DFT results

| formula | space group | case | functional | result | experiment |
|---|---|---|---|---|---|
| ScV2 | I4/mmm | (110) surface, 9.0 Å film | PBEsol+DMFT | coefficient of the T-linear term in the electronic heat capacity 11.382 mJ/(mol K²) | - |
| scandium hafnium niobium germanide (Sc2HfNbGe2) | P-4m2, No. 115 | - | PBEsol+DMFT | coefficient of the T-linear term in the electronic heat capacity 12.054 mJ/(mol K²) | - |
| intermetallic La9ScSn2 | P4/mmm, No. 123 | - | DFT (r2SCAN) | energy above the hull (EAH) 44 meV/atom; cohesive energy E_c 4.16 eV per atom; DOS at the Fermi level 1.09 per eV per atom; unrenormalised electronic heat capacity coefficient 30.8 mJ/(mol K²); calculated density 6.41 g/cm^3; ΔE_f with SOC -0.335 eV per atom | - |
| KCuTiTeSe2 | Cmcm, No. 63 | - | r²SCAN+rVV10 | energy above the hull (EAH) 39 meV/atom; cohesive energy E_c 3.99 eV per atom; DOS at the Fermi level 0.12 per eV per atom; unrenormalised electronic heat capacity coefficient 1.74 mJ/(mol K²); calculated density 4.90 g/cm^3; ΔE_f with SOC -1.006 eV per atom | - |
| HfTiIrAl8 | I4/mmm | - | PBEsol+DMFT | coefficient of the T-linear term in the electronic heat capacity 12.17 mJ/(mol K²) | - |
| PdS2F | C2221, No. 20 | - | PBEsol+DMFT | coefficient of the T-linear term in the electronic heat capacity 3.176 mJ/(mol K²) | - |
| ruthenium tungsten silicide (Ru2WSi) | P4/mmm, No. 123 | - | DFT (r2SCAN) | energy above the hull (EAH) 0.0 meV/atom; cohesive energy E_c 6.67 eV per atom; DOS at the Fermi level 0.50 per eV per atom; unrenormalised electronic heat capacity coefficient 4.68 mJ/(mol K²); calculated density 12.77 g/cm^3; ΔE_f with SOC -0.357 eV per atom | - |
| intermetallic Hf2TiNi2 | P4/mbm, No. 127 | - | DFT (r2SCAN) | energy above the hull (EAH) 73 meV/atom; cohesive energy E_c 5.67 eV per atom; DOS at the Fermi level 0.97 per eV per atom; unrenormalised electronic heat capacity coefficient 11.50 mJ/(mol K²); calculated density 10.64 g/cm^3; ΔE_f with SOC -0.335 eV per atom | - |
| intermetallic Sc2Mn3Ru | P63/mmc, No. 194 | - | DFT (r2SCAN) | energy above the hull (EAH) 3 meV/atom; cohesive energy E_c 4.28 eV per atom; DOS at the Fermi level 0.61 per eV per atom; unrenormalised electronic heat capacity coefficient 8.64 mJ/(mol K²); calculated density 6.05 g/cm^3 | - |
| YRh6P4 | P-6 | - | DFT (r2SCAN) | energy above the hull (EAH) 47 meV/atom; cohesive energy E_c 5.56 eV per atom; DOS at the Fermi level 0.39 per eV per atom; unrenormalised electronic heat capacity coefficient 10.1 mJ/(mol K²); calculated density 8.76 g/cm^3 | - |
| HfCoAs | Pnma | - | DFT (r2SCAN) | vibrational entropy S_vib at T = 50 K 6.9 J/(mol K); vibrational entropy S_vib at T = 100 K 28.2 J/(mol K); vibrational entropy S_vib at T = 200 K 66.6 J/(mol K); vibrational entropy S_vib at T = 298 K 93.6 J/(mol K); vibrational entropy S_vib at T = 600 K 144.0 J/(mol K); vibrational entropy S_vib at T = 1000 K 181.8 J/(mol K) | - |
| molybdenum selenide (Mo3Se4) | R-3m, No. 166 | on the lattice of Bi3Se4 | PBEsol+DMFT | coefficient of the T-linear term in the electronic heat capacity 19.915 mJ/(mol K²) | unstrained Mo6Se8 (Chevrel phase, R-3): Sommerfeld coefficient = 47.5 mJ/(mol K²) (ceramic, nominal Mo6.3Se8 sample, heat pulse calorimetry) |